When InAl4AsSb4 [R3m] is calculated with PET-OMat-S (machine-learned potential) (remark: without LO-TO splitting), the ω_max(Γ) is 340 cm-1.